rhombohedral CsGeBr3 in R3m was studied in DFT-LDA, where its unit cell volume (hexagonal axes, 15 atoms) equals 468.2 Å³.